Bi1 Pa1 Te4 in P2/m was studied in r2SCAN shifted to the HSE06 gap + spin-orbit coupling, where its principal refractive index at 589 nm (axis nearly normal to the ab plane) equals 3.70, its refractive index for 589 nm light polarised parallel to the b-axis equals 4.62 and its index of refraction at 10° to the a-axis for a wavelength of 589 nm equals 5.08.
Th3P4-type U$_3$Sb$_4$ was studied in r2SCAN+rVV10, where its imaginary part of the interband dielectric function at 3 eV equals 14 and its imaginary part of the interband dielectric function at 5 eV equals 11.
Within DFT (PBEsol), Fe7 In1 N2 in P4/mmm is found to have a magnetization M of 1.23 μ_B/atom.
Within DFT (r2SCAN), Al2 Ca1 O6 Si1 in Cc (remark: signs depend on the cell's orientation) is found to have a d31 coefficient of -0.5 pC/N, a d32 coefficient of 0.2 pC/N, a d33 coefficient of 1.2 pC/N and a d35 coefficient of 1.0 pC/N.
Within DFT (r2SCAN), P2 Ru2 Sr1 in I4/mmm is found to have a Sr c-axis RMS displacement at 298 K of 0.090 angstrom, an rms displacement of Sr perpendicular to c at 298 K of 0.099 angstrom, a Ru c-axis RMS displacement at 298 K of 0.090 angstrom, an rms displacement of Ru perpendicular to c at 298 K of 0.056 angstrom, a P c-axis RMS displacement at 298 K of 0.085 angstrom and an rms displacement of P perpendicular to c at 298 K of 0.071 angstrom.
Within r2SCAN+U, Co3 Cu3 O16 Te2 in P1 is found to have a total m$_s$ (with SOC) of 1.00 μB per formula unit.
Ba2 O6 Po1 Pu1 in C2/m was studied in hybrid DFT (HSE06), where its computed smallest direct gap equals 3.20 eV.
Pd5Au in Cmmm was studied in PET-OMat-S (machine-learned potential) (remark: without LO-TO splitting), where its highest phonon wavenumber at q = 0 (without LO–TO splitting) equals 196 cm-1.
Cu1 Hg1 Te2 in I$\bar{4}$2d was studied in DFT (r2SCAN), where its E$_{form}$ equals -0.12 eV atom⁻¹.
Within r2SCAN's bands fitted to HSE06's (with spin-orbit coupling), Fe1 Si1 W1 in F$\bar{4}$3m is found to have a SOC-included HSE06 gap of the input bands of 0.59 eV.
Within DD-RSH-CAM, a missing O atom ($\mathrm{V_{O}}$) in F1 O3 Ta1 Zn1 in P$\bar{1}$ (2i Wyckoff site with reduced coordinates (0.24, 0.31, 0.5)) (remark: further charges may be stable) is found to have a transition level ε(2-/1-) measured from the VBM of 7.73 eV.
V2FeCo3 in C2 (+4.5% biaxial strain in the (001) plane) was studied in DFT (PBEsol) (remark: doubtful), where its strain energy equals 52.98 meV/atom.
Li5CuSe3 in C2/c was studied in DFT (r2SCAN), where its energy above the convex hull equals 24 meV/atom, its cohesive energy (E$_{coh}$) equals 3.35 eV atom⁻¹ and its mass per unit volume equals 3.57 g/cc.
Within r2SCAN+U, Rb2Fe(SO4)2·6H2O in P21/c is found to have an electron DOS effective mass of 7.4 m_0, an effective conduction band density of states (300 K) of 5.1e+20 cm^-3, a spacing of the two lowest conduction bands in the spin channel of the CBM of 0.00 eV, a ΔE from CBM to opposite-spin CBM of 0.02 eV, a hole DOS mass m$_{dh}$ of 23 m_0 and a 300 K effective density of valence-band states N$_V$ of 2.7e+21 cm^-3.
bayerite (Al(OH)$_3$) was studied in r2SCAN+D4, where its exfoliation energy per unit area equals 44.6 meV/Å^2.
Ag2 Mg1 Zn10 in Fmmm was studied in DFT (r2SCAN), where its reflectance at 450 nm equals 78 %, its reflectance at 550 nm equals 79 %, its reflectance at 633 nm equals 80 % and its reflectance at 650 nm equals 80 %.